[DFT-r2SCAN] Sc₃Ir₂Ga (P4/mmm): interband imaginary permittivity ε″ at 0.5 eV = 49, interband imaginary permittivity ε″ at 0.75 eV = 48, interband imaginary permittivity ε″ at 1 eV = 36, interband imaginary permittivity ε″ at 1.25 eV = 32, interband imaginary permittivity ε″ at 1.5 eV = 35, interband imaginary permittivity ε″ at 2 eV = 18
[r2SCAN+rVV10] Sr2ZnP2 (Cmc21): RMS atomic displacement (P, a axis, 298 K) = 0.082 Å, √⟨u_b²⟩ of P at 298 K = 0.098 Å, P c-axis RMS displacement at 298 K = 0.098 Å
[DFT-r2SCAN] ZnAc2O4 (I4/mmm): ΔEf = -3.0 eV per atom
[r2SCAN+rVV10] 1T-Gd2CCl2 (P-3m1): formation energy relative to the convex hull = 13 meV per atom, E_coh per atom = 5.55 eV per atom, calculated density = 5.88 g cm⁻³
[PBEsol-1/2] Tl₂Cu₂SnS₄ (Ibam), on the r2SCAN structure: calculated minimum direct band gap = 1.59 eV
[HSE06 with spin–orbit coupling] quartz-type BAsO₄ (P3₁21), free carriers (electrons): Seebeck coefficient α for a doping density of 1e+18/cm³ at 300 K = -429 uV/K, Seebeck coefficient α for a doping density of 1e+19/cm³ at 300 K = -236 uV/K, Seebeck coefficient α for a doping density of 1e+20/cm³ at 300 K = -82 uV/K
[DFT-HSE06] Sc₂Te (P3̄m1): N(E) within ~0.2 eV of EF = 1.105 states/eV per atom, Fermi-surface average of vF = 2.647 10⁵ m/s
[DFT-r2SCAN] La₂MnAgAs₂O₂ (P4̄m2): bulk elastic modulus = 75 GPa
[DFT-r2SCAN] ZrRhCu (Cmcm): shear modulus = 53.2 GPa, modulus of elasticity in tension = 144 GPa, Poisson's ratio σ = 0.36, calculated density = 8.86 g cm⁻³, bulk modulus = 168 GPa, universal elastic anisotropy index = 0.32
[r2SCAN+U] Ni₁₁V₈O₃₂ (P1̄): volume = 11 A^3/atom
[r2SCAN+rVV10] Rb₂NaLiSe₂ (Ibam): formation energy relative to the convex hull = 10 meV per atom, E_coh per atom = 2.98 eV per atom, calculated density = 3.52 g cm⁻³
[EAM (force field)] TaCu3 (Pm-3m): lowest optical phonon frequency at Γ (imaginary shown as negative) = 138.6 1/cm
[r2SCAN+U+rVV10] mcbirneyite (Cu₃V₂O₈): shear modulus = 35 GPa, modulus of elasticity in tension = 92 GPa
[DFT-r2SCAN] HfOsSi (Ima2): mean atoms-in-molecules (AIM) charge on Hf = 1.71 e, mean atoms-in-molecules (AIM) charge on Os = -1.31 e, mean atoms-in-molecules (AIM) charge on Si = -0.40 e
[r2SCAN+rVV10] HgCl2 (Pnma): m*h,b = 1.2 mₑ, effective mass of holes in the c direction = 1.4 mₑ, hole effective mass along [100] = 5.0 mₑ
[DFT-r2SCAN] shandite (Ni₃Pb₂S₂): unscreened intraband plasma energy = 2.04 eV, minimum unscreened ħω_p over polarizations = 1.91 eV, percentage of solar radiation absorbed by an opaque slab = 48 %, visible light transmittance of a 10 nm film = 25 %, interband ε2 averaged over 800–2500 nm = 31